{"compound": "F-43m TiNiSn(100) on I4/mmm Sr2ZnN2(001)", "method": "r2SCAN+rVV10 with HSE06 band edges", "valence-band offset (TiNiSn minus Sr2ZnN2) [eV]": -0.0225, "conduction-band offset (TiNiSn minus Sr2ZnN2) [eV]": -1.05}
{"compound": "NaO(10-10) grown on SrO(100)", "method": "r2SCAN+rVV10 with HSE06 band edges", "valence-band offset (NaO minus SrO) [eV]": 0.01, "conduction-band offset (NaO minus SrO) [eV]": -0.79}
{"compound": "Pnma La2TiO5(001) on F-43m InSb(110)", "method": "r2SCAN+rVV10 with HSE06 band edges", "valence-band offset (La2TiO5 minus InSb) [eV]": -3.07, "conduction-band offset (La2TiO5 minus InSb) [eV]": 1.93}
{"compound": "HfGeO4(001) grown on monoclinic HfZrO4(001) [ferroelectric hafnia (100)]", "method": "r2SCAN+rVV10 with HSE06 band edges", "valence-band offset (HfGeO4 minus HfZrO4) [eV]": -0.50, "conduction-band offset (HfGeO4 minus HfZrO4) [eV]": 0.03}
{"compound": "InAs(110) grown on SnTe(110)", "method": "r2SCAN+rVV10 with HSE06 band edges", "valence-band offset (InAs minus SnTe) [eV]": -0.824, "conduction-band offset (InAs minus SnTe) [eV]": -0.787}
{"compound": "P21/m HfS3(001) on Cmc21 Bi2SiO5(100)", "method": "r2SCAN+rVV10 with HSE06 band edges", "valence-band offset (HfS3 minus Bi2SiO5) [eV]": 1.36, "conduction-band offset (HfS3 minus Bi2SiO5) [eV]": -0.436}
{"compound": "orthorhombic SrZrO3(001) grown on Mg2Sn(110)", "method": "r2SCAN+rVV10 with HSE06 band edges", "valence-band offset (SrZrO3 minus Mg2Sn) [eV]": -4.78, "conduction-band offset (SrZrO3 minus Mg2Sn) [eV]": 0.480}
{"compound": "SnO2(100) grown on t-HfO2(001)", "method": "r2SCAN+rVV10 with HSE06 band edges", "valence-band offset (SnO2 minus HfO2) [eV]": 0.20, "conduction-band offset (SnO2 minus HfO2) [eV]": -3.26}
{"compound": "P4/nmm LiOH(001) on I-4 Cu2ZnSnS4(001)", "method": "r2SCAN+rVV10 with HSE06 band edges", "valence-band offset (LiOH minus Cu2ZnSnS4) [eV]": -3.31, "conduction-band offset (LiOH minus Cu2ZnSnS4) [eV]": 1.55}
{"compound": "BaO(100) grown on LiAlSi(100)", "method": "r2SCAN+rVV10 with HSE06 band edges", "valence-band offset (BaO minus LiAlSi) [eV]": -2.86, "conduction-band offset (BaO minus LiAlSi) [eV]": -0.0996}
{"compound": "SrO(100) grown on PbCl2(001)", "method": "r2SCAN+rVV10 with HSE06 band edges", "valence-band offset (SrO minus PbCl2) [eV]": 0.928, "conduction-band offset (SrO minus PbCl2) [eV]": 1.44}
{"compound": "BaSe(100) grown on Ge(111)", "method": "r2SCAN+rVV10 with HSE06 band edges", "valence-band offset (BaSe minus Ge) [eV]": -2.16, "conduction-band offset (BaSe minus Ge) [eV]": -0.165}